With DFT-PBEsol, we obtain for RbLiGaSbTeO8 (#81) a net magnetic moment of 0.00 μB per formula unit. Calculations on Gd2Ru2Al (#64) with PBE+U yield a net magnetic moment of 14.18 μB per formula unit. With DFT-r2SCAN, we obtain for TlAuF4 (#144) a net magnetic moment of 0.00 μB per formula unit. Calculations on Hf4CrC2N3 (#107) with DFT-r2SCAN (remark: not the ground state) yield a net magnetic moment of 2.65 μB per formula unit. With r²SCAN+rVV10, we obtain for RbUO3Cl (P21/m) a net magnetic moment of 0.00 μB per formula unit. With DFT-r2SCAN, we obtain for Zr13Fe2 (#2) a net magnetic moment of 0.00 μB per formula unit. Calculations on RbCr5S8 (#12) with DFT-r2SCAN yield a net magnetic moment of 0.00 μB per formula unit. With HSEsol, we obtain for RbTlSe2 (#119) a net magnetic moment of 0.00 μB per formula unit. With DFT-r2SCAN, we obtain for NiAgCu4 (#164) a net magnetic moment of 0.33 μB per formula unit. Calculations on Ag2CoBi (#225) with DFT-r2SCAN (remark: another spin order may be lower) yield a net magnetic moment of 2.00 μB per formula unit. With r²SCAN+rVV10, we obtain for Y4S5 (#87) a net magnetic moment of 0.00 μB per formula unit. Calculations on Tl2InNpI6 (#146) with r²SCAN+U yield a net magnetic moment of 4.0 μB per formula unit. Calculations on BaSrCoNiO6 (F-43m) with PBEsol+SOC (remark: another spin order may be lower) yield a net magnetic moment of 3.48 μB per formula unit. Calculations on Lu4HfN5 (#139) with DFT-r2SCAN yield a net magnetic moment of 0.00 μB per formula unit. Calculations on SrMn2VO6 (C2/m) with DFT-r2SCAN (remark: another spin order may be lower) yield a net magnetic moment of 9.0 μB per formula unit. With DFT-PBE, we obtain for Zr2WRe3 (#194) a net magnetic moment of 0.00 μB per formula unit.